DFT results

Crystal	Symmetry	Case	Theory	Result	experiment
MgBi2Te4	R-3m, #166	-	rev-vdW-DF2	D_calc 6.94 g/cm³; signed distance to the hull of all other phases (positive above) 6 meV atom⁻¹	-
zinc-blende AlP	F-43m, #216	(001)-plane biaxial strain: -1%	DFT (PBEsol)	D_calc 2.379 g/cm³; mean nearest-neighbor separation 2.360 Å; distance from aluminum to the closest atom in its first coordination shell 2.360 Å; maximum first-shell Al–neighbour separation r_max 2.360 Å; ε_zz (z normal to the (001) plane) 1.018 %	unstrained AlP (cubic, F-43m): density 2.4 g/cm³ (300 K)